Simulation summary

Formula, Space group, Theory, Result
tetragonal Cs2BaSnO4, "I-4, No. 82", r²SCAN+rVV10, 5p orbital population per Sn atom (occupied states) 1.1; mean energy of the filled tin 5p states measured from the valence band edge -2.16 eV; 2p orbital population per O atom (occupied states) 5.2; mean energy of the filled oxygen 2p states measured from the valence band edge -0.96 eV
LiAlS2, R-3m, vdW-DF2, lowest optical phonon frequency at Γ (imaginary shown as negative) -123.4 1/cm